Calculated properties

[DFT (r2SCAN)] pyrochlore Mn2Y2O7: unit cell volume = 969.8 Å³, number of formula units Z = 8
[DFT (PBEsol)] ScPtPdCd (space group I-4m2): unit cell volume (Z = 2) = 133.3 Å³
[DFT (PBEsol)] Zn2LiO3 (space group #15): unit cell volume = 437.2 Å³, number of formula units Z = 8
[DFT (r2SCAN)] CdLa (space group #166): unit cell volume (hexagonal axes, 6 atoms) = 181.8 Å³